Calculated properties

Co3 Ir1 in #221 by PBEsol => total spin moment 5.56 μB per formula unit
Lu1 N1 in #225 by r²SCAN => net magnetic moment 0.00 μB/formula unit
VZn6 in Fm-3m by r²SCAN => net moment 1.57 μB/formula unit
Ge3 Ni1 Zr3 in #12 by PBE => net moment per formula unit 0.00 μB
luzonite Ga3AlAs4 by r²SCAN => total spin moment per formula unit 0.00 μB
Tl2CoF4 in C2/m by r²SCAN+U => total spin moment 0.00 μB per formula unit
Ca3 In1 Sb1 Te3 in #221 by r²SCAN+rVV10 => total magnetic moment 0.00 μB/formula unit
Br4 Ge1 Mn1 in #12 by rVV10 (remark: other calculations of this phase find no net moment) => total spin moment per formula unit 5.00 μB
Cs1 P2 Ru4 in #65 by PBE => net magnetic moment 0.00 μB per formula unit
α-Fe2O3 by HSE06 (remark: doubtful: the cells may be in different spin or electronic states, so their differences needn't come from the stated change; other calculations of this phase find no net moment) => total magnetic moment 10.00 μB per formula unit
MoVS2Te2 in P3m1 by LDA (remark: another spin order may be lower) => magnetic moment per formula unit 0.62 μB
Al1 P1 Sc1 in #67 by r²SCAN+rVV10 => net moment 0.00 μB/formula unit
Au1 Gd2 Ge1 in #38 by r²SCAN => magnetic moment 14.70 μB/formula unit
Fe2 Mn2 O9 Sb2 in #14 by r²SCAN => magnetic moment 0.00 μB/formula unit
Fe1 Pa1 in #63 by r²SCAN => magnetic moment 0.00 μB per formula unit
Ag1 Al2 Li1 O12 Si3 Ti1 in #4 by r²SCAN => total spin moment per formula unit 0.00 μB